Calculated properties

Formula, Space group, System, Method, Result
MgTi2O4, Fd-3m, +1% biaxial strain in the (110) plane, DFT-r2SCAN, "density of states within about 0.4 eV of the Fermi level 0.601 states/eV per atom; energy relative to the unstrained cell 1.803 meV/atom; mean in-plane stress, positive in tension 2.662 GPa"
Zr6AuSn, Pm-3, -, vdW-DF-cx, density of states within about 0.4 eV of the Fermi level 0.882 states/eV per atom
In6Sb3Te2Se, No. 12, -, DFT-r2SCAN, density of states within about 0.4 eV of the Fermi level 0.331 states/eV per atom
YRhPdIn, No. 216, "Ir incorporated on the Rh sublattice, 1 in 8", DFT-HSE06, density of states within about 0.4 eV of the Fermi level 0.511 states/eV per atom
Hf2Nb2CN2, No. 44, "Ta incorporated on the Nb sublattice (5-fold site), 10% Ta", DFT-PBEsol, density of states within about 0.4 eV of the Fermi level 0.412 states/eV per atom
ZrCo5, No. 216, -, DFT-r2SCAN, density of states within about 0.4 eV of the Fermi level 1.030 states/eV per atom; spin polarisation near the Fermi level -61.52 %; largest spin moment on one atom 1.886 μB
BaNiGa2, No. 63, -, BEEF-vdW, density of states within about 0.4 eV of the Fermi level 0.581 states/eV per atom
Mg2RuAg, No. 123, -, DFT-PBEsol, density of states within about 0.4 eV of the Fermi level 0.532 states/eV per atom; shear modulus (Hill average) 54.32 GPa; Young's modulus (Hill average) 138.8 GPa; elastic constant C11 172.4 GPa; elastic constant C12 60.21 GPa; elastic constant C13 84.03 GPa
TiPtAuCu, No. 119, "neutral Cu-on-Ti antisite defect, 32-atom cell", DFT-PBEsol, density of states within about 0.4 eV of the Fermi level 0.555 states/eV per atom
MoGeSi, No. 129, "neutral missing Si atom, 24-atom cell", DFT-PBEsol, density of states within about 0.4 eV of the Fermi level 0.356 states/eV per atom
Pd2P, No. 157, -, AM05, density of states within about 0.4 eV of the Fermi level 0.507 states/eV per atom
Ni6TiGe4, No. 187, -, vdW-DF-C09, density of states within about 0.4 eV of the Fermi level 0.598 states/eV per atom
In4Ga2N3As3, No. 156, +2.25% biaxial strain in the (0001) plane, WC, density of states within about 0.4 eV of the Fermi level 0.129 states/eV per atom
TiNb3S4Se4, No. 156, -, optB88-vdW, density of states within about 0.4 eV of the Fermi level 0.638 states/eV per atom; largest spin moment on one atom 0.002 μB
Sc3Pt2, No. 164, -, OFR2, density of states within about 0.4 eV of the Fermi level 0.557 states/eV per atom
TiMo3S4Se4, No. 156, -, rVV10, density of states within about 0.4 eV of the Fermi level 0.171 states/eV per atom